Simulation summary

2H-InAs; CHGNet 0.3.0 (machine-learned potential); cell volume V: 118.9 Å³; number of atoms in the cell: 4
MoSiO₂ (P3m1); r2SCAN+rVV10; cell volume V: 45.78 Å³; number of formula units Z: 1; volume per atom: 11.45 Å³
Li₂AuSn₂ (I4₁/amd); r2SCAN; cell volume V (Z = 4): 427.8 Å³
NaLaCd₂O₄ (P2/m); HSE06; cell volume V (Z = 1): 113.5 Å³
CsKNO₈I (I4̄m2); PBE; cell volume V: 469.1 Å³; number of formula units Z: 2
SeP₂O₆F₂ (P3̄); LDA; cell volume V (11 atoms): 133.2 Å³
Li₂Se (Pn3̄m); HSE06; cell volume V: 165.2 Å³; number of atoms in the cell: 6; volume per atom: 27.54 Å³
Rh₂CuGe (Fm3̄m); HSE06; cell volume V: 207.6 Å³; number of atoms in the cell: 16